Simulation summary

V₂AgAl (I4/mmm) | r2SCAN | volume of the conventional unit cell 126.6 Å³ | number of formula units Z 2
YSc₂InN₄ (P4/mmm) | LDA | volume of the conventional unit cell 97.01 Å³ | number of formula units Z 1
Ba₂SrCaPt (P4/mmm) | r2SCAN | volume of the conventional unit cell (Z = 1) 237.0 Å³
YAlN₂ (P3m1) | MACE-MPA-0 (machine-learned potential) | volume of the conventional unit cell (Z = 3) 139.1 Å³ | volume per atom 11.59 Å³
Sc4TiNi5 (P4/mmm) | r2SCAN | volume of the conventional unit cell 152.0 Å³ | number of atoms in the cell 10 | volume per atom 15.20 Å³
SrI2 (R-3m) | BEEF-vdW | volume of the conventional unit cell (hexagonal axes, Z = 3) 456.1 Å³
Ta2Fe2Ir3Rh (Fmmm) | HSE06 | volume of the conventional unit cell (Z = 4) 464.5 Å³ | volume per atom 14.51 Å³
K2FeGe3Se8 (P21) | B3LYP (remark: it relaxed far from the starting structure) | volume of the conventional unit cell 1885 Å³ | number of formula units Z 4 | volume per atom 33.66 Å³